crystal, space group, system, theory, remark, calculated E_g [eV], experimental value
Ba2CrS4, #63, -, DFT (r2SCAN), -, 0.65, -
ThGeF8, P4/nbm, -, hybrid DFT (HSE06), -, 5.07, -
tsumoite (BiTe), -, "biaxial ε_∥ = +2.4%, (0001) plane", hybrid DFT (HSE06), "doubtful: the step to a band edge, which was taken from another method's bands, may not hold here", 0.00, -
LiCuBr2, #115, "two-dimensional crystal, 4-layer slab", hybrid DFT (HSE06), -, 3.67, -
InClF2, #136, -, hybrid DFT (HSE06), -, 4.34, -
L11 PtCu, #166, "biaxial ε_∥ = +2%, (0001) plane", DFT-PBE, -, 0.00, -
Li2SiSe3, Cmc21, -, DFT (r2SCAN), -, 2.73, -
CuAlO2, P4/mmm, -, PBE+D3(BJ), -, 0.00, -
Ba4NI4F, Pban, -, hybrid DFT (HSE06), -, 2.50, -
half-Heusler ErPtSb, -, -, DFT-PBE, 4f levels left out, 0.00, -
PbLuCuSe3, Cmcm, -, hybrid DFT (HSE06), -, 1.89, -
LuBiB2O6, #14, -, hybrid DFT (HSE06), -, 3.73, -
Ti2Ga, #194, -, DFT-PBE, -, 0.00, -
LuAuGe, #186, -, PBE+SOC, -, 0.00, -
BS2, P21/c, -, hybrid DFT (HSE06), -, 3.42, -
TlSr2SbO6, #146, -, hybrid DFT (HSE06), -, 3.32, -
zinc-blende ZnS, F-43m, -1% biaxial strain in the (001) plane, hybrid DFT (HSE06), -, 3.50, "unstrained ZnS (sphalerite, F-43m): band gap = 3.6 eV (at Γ)"
Lu2ZnGeO6, P21/c, -, hybrid DFT (HSE06), -, 5.29, -
halite (NaCl), -, at a pressure of 8 GPa, HSE06@PBE, -, 7.44, "NaCl (rock-salt, Fm-3m) at ambient pressure: band gap = 8.5 eV (approximate)"
CaCu5-type LaCo5, -, [1-100] axis strained uniaxially by -1.5%, DFT-PBEsol, -, 0.00, -
InGeSe, R-3m, -, hybrid DFT (HSE06), -, 0.75, -
Sr3SmZr4F25, #8, -, PBE0, 4f levels left out, 9.06, -
K4BeP2, #166, -, hybrid DFT (HSE06), -, 1.89, -
LiAlSiO4, #24, -, GW (G₀W₀@r²SCAN), -, 8.56, -